Computed values

r²SCAN run on Co6Mn5Si [Immm, no. 71] finished: cell volume = 270.2 Å³, number of formula units Z = 2
PBE+SOC run on CdNa2Si [F-43m, no. 216] finished: cell volume (Z = 4) = 338.4 Å³
r2SCAN+rVV10 run on ReLiO4 [P2/c, no. 13] finished: cell volume (12 atoms) = 128.4 Å³
r²SCAN run on Ni2Co [Cmcm, no. 63] finished: cell volume (12 atoms) = 127.1 Å³, volume per atom = 10.59 Å³
r2SCAN+rVV10 run on V2S3Te [P3m1, no. 156] finished: cell volume = 119.6 Å³, number of formula units Z = 1, volume per atom = 19.94 Å³
GFN1-xTB (tight binding) run on NiCo3Si8 [Cmmm, no. 65] finished: cell volume (24 atoms) = 333.4 Å³, volume per atom = 13.89 Å³
LDA run on B6P [R-3m, no. 166] finished: cell volume (hexagonal axes, 42 atoms) = 356.9 Å³
PBEsol run on Nb6MgPd3 [Amm2] finished: cell volume = 333.6 Å³, number of formula units Z = 2
r2SCAN+SOC run on ZrHfCN [I41md, no. 109] finished: cell volume = 196.8 Å³, number of atoms in the cell = 16
r²SCAN run on Ta2CdBa3O9 [P-3m1, no. 164] finished: cell volume = 218.2 Å³, number of formula units Z = 1
BEEF-vdW run on Ga3InN3As [P3m1, no. 156] finished: cell volume = 125.6 Å³, number of atoms in the cell = 8
r2SCAN+SOC run on HfTaCu2 [P-6m2] finished: cell volume = 64.02 Å³, number of atoms in the cell = 4